Compound, Symmetry, System, Theory, Remark, Energy of formation [eV]
SrPbTi2O6, C2/m, "neutral O monovacancy (VO) (site 6 of 6), 40 atoms per supercell, pure elements as reference", r2SCAN+rVV10, -, 4.49
Hf2ZrIrAu2Al3, Amm2, "neutral Hf-on-Al antisite (HfAl) (site 2 of 2), 36 atoms per supercell, pure elements as reference", rev-vdW-DF2, doubtful: it includes the strain energy of another functional's geometry, 1.12
MgZn5O6, C2/m, "neutral Mg-on-Zn antisite (MgZn) (site 3 of 3), 36 atoms per supercell, pure elements as reference", rev-vdW-DF2, doubtful: it includes the strain energy of another functional's geometry, -3.06
CsAg3Br6, P1, "neutral Br monovacancy (VBr) (site 6 of 6), 30 atoms per supercell, pure elements as reference", MACE-MPA-0+D3(BJ) (machine-learned potential), -, 0.55
InGa2Al3P6, P3m1, "neutral Ga-on-P antisite (GaP) (next to 4 Ga), 48 atoms per supercell, pure elements as reference", WC, doubtful: it includes the strain energy of another functional's geometry, 2.12
AgCrTiS4, I212121, "neutral Ag-on-Cr antisite (AgCr), 28 atoms per supercell, pure elements as reference", PBEsol, -, 2.35
Y3Co7Ni2, C2/m, "neutral Co monovacancy (VCo) (6-fold site), 36 atoms per supercell, pure elements as reference", PET-OMat-S (machine-learned potential), -, 1.40
YIrBi, P31m, "neutral Y interstitial, 27-atom cell, from the pure elements", r2SCAN-L, doubtful: it includes the strain energy of another functional's geometry, 2.21
Ag2SiO3, P212121, "neutral Si monovacancy (VSi), silicon chemical potential at its upper limit", r2SCAN, ends as Ag on Si's site beside a vacancy of Ag, 11.21
MgHfPt2Bi2, Fdd2, "neutral Pt-on-Mg antisite (PtMg), 24 atoms per supercell, pure elements as reference", HSE06, doubtful: it includes the strain energy of another functional's geometry, 2.54
La3Rh2C2N3, I4/mmm, "neutral La vacancy (13-fold site), 50-atom cell, from the pure elements", optPBE-vdW, doubtful: it includes the strain energy of another functional's geometry, 3.30
PtPdAgB, R3m, "neutral B monovacancy (VB), 28 atoms per supercell, pure elements as reference", HSE06, doubtful: it includes the strain energy of another functional's geometry, 0.61
CaPd7, Fm-3m, "neutral Ca monovacancy (VCa), Pd-rich case, periodic cell with 32 atoms", HSE06, doubtful: it includes the strain energy of another functional's geometry, 0.79
alpha-Y2TiO5, -, "neutral Y monovacancy (VY), Wyckoff 4c, x = 0.14, y = 0.25, z = 0.56, yttrium-rich", r2SCAN, -, 14.09
TiNiGe, P4/nmm, "neutral Ni monovacancy (VNi), 24 atoms per supercell, pure elements as reference", HSE06, doubtful: it includes the strain energy of another functional's geometry, 1.48
monoclinic SrCrO4, -, "neutral Cr monovacancy (VCr), chromium chemical potential at its upper limit", r2SCAN, -, 10.46